First-principles data

[r2SCAN] Al4In3AuBa2 (P-4m2): volumetric mass density = 6.01 g cm⁻³
[r2SCAN] Pt3RhLa2Sb4 (P-4m2): volumetric mass density = 10.6 g cm⁻³
[r2SCAN] Al2Ga2MnRe3Si4 (P4mm): volumetric mass density = 9.63 g cm⁻³, E_compound − E_competing phases = 42 meV/atom, atomization energy per atom = 5.15 eV/atom
[r2SCAN] Fe2ThGe2 (I4/mmm): volumetric mass density = 9.21 g cm⁻³
[r2SCAN+rVV10] K2HgTe (Fm-3m): volumetric mass density = 4.90 g cm⁻³, E_compound − E_competing phases = 1 meV/atom, atomization energy per atom = 2.17 eV/atom
[r2SCAN] Nb6IrSn (Pm-3): volumetric mass density = 10.13 g cm⁻³, E_compound − E_competing phases = 46 meV/atom, atomization energy per atom = 6.43 eV/atom, electronic DOS g(E_F) = 1.01 per eV per atom
[r2SCAN] Pt2AgO2 (Imma): volumetric mass density = 12.15 g cm⁻³, atomization energy per atom = 4.34 eV/atom, electronic DOS g(E_F) = 0.378 per eV per atom
[PBEsol] CsRb2GaF6 (P-1): volumetric mass density = 4.209 g cm⁻³, average nearest-neighbor distance = 2.176 angstrom, unit cell dimension a = 6.235 angstrom, unit cell dimension b = 6.370 angstrom, lattice parameter c = 6.579 angstrom, mean Rb–neighbor distance (6 nearest neighbors) = 2.862 angstrom
[r2SCAN] Mg2SiGeO6 (C2/m), 1 + 1 superlattice: volumetric mass density = 4.739 g cm⁻³, average nearest-neighbor distance = 1.871 angstrom, unit cell dimension a = 9.210 angstrom, unit cell dimension b = 2.748 angstrom, lattice parameter c = 6.796 angstrom, interaxial angle β in the conventional cell = 91.41 °
[r2SCAN] VTaTiC3 (P3m1): volumetric mass density = 8.67 g cm⁻³, E_compound − E_competing phases = 63 meV/atom, atomization energy per atom = 7.44 eV/atom, electronic DOS g(E_F) = 0.31 per eV per atom
[r2SCAN] niobium(IV) oxide (Pbca): volumetric mass density = 5.927 g cm⁻³, average nearest-neighbor distance = 1.966 angstrom, unit cell dimension a = 5.281 angstrom, unit cell dimension b = 9.287 angstrom, lattice parameter c = 5.708 angstrom, Nb-site bond length averaged over the 6 nearest neighbours = 2.059 angstrom [lab value: NbO2 (tetragonal, I41/a): density = 5.9 g/cm³ (theoretical density)]
[r2SCAN] Al2Be15Zr2 (R-3m): volumetric mass density = 3.17 g cm⁻³, E_compound − E_competing phases = 68 meV/atom, atomization energy per atom = 4.18 eV/atom, electronic DOS g(E_F) = 0.23 per eV per atom
[r2SCAN] dipotassium telluride (Fm-3m): volumetric mass density = 2.50 g cm⁻³, E_compound − E_competing phases = -179 meV/atom, atomization energy per atom = 2.55 eV/atom [lab value: density = 2.51 g/cm³ (fluorite, X-ray), cohesive energy = 2.52 eV per atom (heats of formation)]
[r2SCAN+rVV10] Bi2Sn5Ag3 (P3m1): volumetric mass density = 7.50 g cm⁻³, E_compound − E_competing phases = 23 meV/atom, atomization energy per atom = 3.17 eV/atom, electronic DOS g(E_F) = 0.15 per eV per atom
[r2SCAN] SnPb4S5 (R-3m): volumetric mass density = 7.01 g cm⁻³, E_compound − E_competing phases = 23 meV/atom, atomization energy per atom = 3.54 eV/atom
[r2SCAN] Na2CO3 (P63/mmc) (remark: elastically unstable): volumetric mass density = 2.44 g cm⁻³ [lab value: Na2CO3 (C2/m): density = 2.533 g/cm³ (given as specific gravity)]
[r2SCAN+U] Fe4Bi3GdO12 (Pm): volumetric mass density = 8.36 g cm⁻³, E_compound − E_competing phases = 21 meV/atom
[r2SCAN] Co3MnGe2 (P-3m1): volumetric mass density = 8.90 g cm⁻³, E_compound − E_competing phases = 52 meV/atom, atomization energy per atom = 4.34 eV/atom, electronic DOS g(E_F) = 0.32 per eV per atom
[r2SCAN+D3(BJ)] Ga6Se5S (P3m1): volumetric mass density = 4.886 g cm⁻³, average nearest-neighbor distance = 2.428 angstrom, unit cell dimension a = 3.726 angstrom, lattice parameter c = 23.89 angstrom, Ga-site bond length averaged over the 4 nearest neighbours = 2.434 angstrom
[r2SCAN] Fe6Al2B (P-62m): volumetric mass density = 6.40 g cm⁻³, E_compound − E_competing phases = 64 meV/atom, atomization energy per atom = 4.76 eV/atom, electronic DOS g(E_F) = 0.60 per eV per atom
[r2SCAN] amorphous Co76B24 (remark: a learned potential made the glass): gravimetric density = 8.295 g cm⁻³, mean coordination number = 12.175, avg. bond length = 2.382 angstrom, formation energy per atom = 0.016 eV/atom
[r2SCAN+rVV10] MgNa2Cl4 (Pbam): volumetric mass density = 2.32 g cm⁻³, E_compound − E_competing phases = 5 meV/atom, atomization energy per atom = 3.51 eV/atom
[r2SCAN] Li6SrF8 (R-3): volumetric mass density = 2.961 g cm⁻³, average nearest-neighbor distance = 1.904 angstrom, unit cell dimension a = 8.194 angstrom, lattice parameter c = 8.137 angstrom, Li-site bond length averaged over the 7 nearest neighbours = 2.284 angstrom
[r2SCAN+rVV10] 1T-PdS2 (P-3m1): volumetric mass density = 5.390 g cm⁻³, average nearest-neighbor distance = 2.395 angstrom, unit cell dimension a = 3.558 angstrom, lattice parameter c = 4.792 angstrom, S-site bond length averaged over the 3 nearest neighbours = 2.395 angstrom [lab value: PdS2 (orthorhombic, Pbca): density = 4.71 g/cm³]